Computed values

With MACE-MPA-0 (machine-learned potential), we obtain for TiNi4In3 (I4/mmm) a conventional cell volume of 240.9 Å³, a number of formula units Z of 2 and a volume per atom of 15.06 Å³.

Calculations on L11 NiCu with r²SCAN yield a volume of the conventional unit cell (hexagonal axes) of 65.28 Å³, a number of atoms in the cell of 6 and a volume per atom of 10.88 Å³.

With PBEsol, we obtain for MgHfN2 (R-3m, rhombohedral) a unit cell volume (hexagonal axes, Z = 3) of 133.3 Å³.

With r²SCAN, we obtain for Sc4Hf3O12 (P1, triclinic) a conventional cell volume of 660.1 Å³ and a number of atoms in the cell of 57.